{"formula": "GeMoTe₆", "sg": "C2/m", "xc": "r2SCAN+rVV10", "ΔE_hull [meV/atom]": 67, "E_coh per atom [eV atom⁻¹]": 3.20, "DOS at the Fermi level [per eV per atom]": 0.40, "Sommerfeld parameter γ from the bare DOS at EF [mJ/(mol K²)]": 7.44, "crystallographic density Dx [g/cm3]": 6.73, "ΔHf (incl. SOC) [eV atom⁻¹]": -0.060}
{"formula": "Sc₂Au₂Ga", "sg": "P4/mbm", "xc": "DFT-r2SCAN", "ΔE_hull [meV/atom]": 86, "E_coh per atom [eV atom⁻¹]": 4.29, "DOS at the Fermi level [per eV per atom]": 0.56, "Sommerfeld parameter γ from the bare DOS at EF [mJ/(mol K²)]": 6.60, "crystallographic density Dx [g/cm3]": 9.48, "ΔHf (incl. SOC) [eV atom⁻¹]": -0.774}
{"formula": "Pd₆Au₃Ga", "sg": "P2₁/m", "xc": "DFT-r2SCAN", "ΔE_hull [meV/atom]": 7, "E_coh per atom [eV atom⁻¹]": 4.03, "DOS at the Fermi level [per eV per atom]": 0.52, "Sommerfeld parameter γ from the bare DOS at EF [mJ/(mol K²)]": 12.3, "crystallographic density Dx [g/cm3]": 13.83, "ΔHf (incl. SOC) [eV atom⁻¹]": -0.265}
{"formula": "Ba₁₂Pd₅Pt", "sg": "C2/m", "xc": "r2SCAN+rVV10", "ΔE_hull [meV/atom]": 2, "E_coh per atom [eV atom⁻¹]": 3.52, "DOS at the Fermi level [per eV per atom]": 0.45, "Sommerfeld parameter γ from the bare DOS at EF [mJ/(mol K²)]": 18.9, "crystallographic density Dx [g/cm3]": 4.89, "ΔHf (incl. SOC) [eV atom⁻¹]": -0.447}
{"formula": "Mn2Pd2Au5", "sg": "Cc", "xc": "DFT-r2SCAN", "ΔE_hull [meV/atom]": 24, "E_coh per atom [eV atom⁻¹]": 3.82, "DOS at the Fermi level [per eV per atom]": 0.25, "Sommerfeld parameter γ from the bare DOS at EF [mJ/(mol K²)]": 5.31, "crystallographic density Dx [g/cm3]": 14.72, "ΔHf (incl. SOC) [eV atom⁻¹]": -0.295}
{"formula": "LaNiIn₂", "sg": "Cmcm", "xc": "DFT-r2SCAN", "ΔE_hull [meV/atom]": 16, "E_coh per atom [eV atom⁻¹]": 3.86, "DOS at the Fermi level [per eV per atom]": 0.62, "Sommerfeld parameter γ from the bare DOS at EF [mJ/(mol K²)]": 5.88, "crystallographic density Dx [g/cm3]": 7.81}
{"formula": "FeSi₂", "sg": "C2/m", "xc": "DFT-r2SCAN", "ΔE_hull [meV/atom]": 136, "E_coh per atom [eV atom⁻¹]": 4.81, "DOS at the Fermi level [per eV per atom]": 0.31, "Sommerfeld parameter γ from the bare DOS at EF [mJ/(mol K²)]": 2.22, "crystallographic density Dx [g/cm3]": 5.15, "observed": "FeSi2 (β, Cmce): density 4.94 g/cm³ (X-ray)"}
{"formula": "CuGe₂SiAs₄", "sg": "Fmm2", "xc": "DFT-r2SCAN", "ΔE_hull [meV/atom]": 73, "E_coh per atom [eV atom⁻¹]": 3.48, "DOS at the Fermi level [per eV per atom]": 0.24, "Sommerfeld parameter γ from the bare DOS at EF [mJ/(mol K²)]": 4.48, "crystallographic density Dx [g/cm3]": 5.05}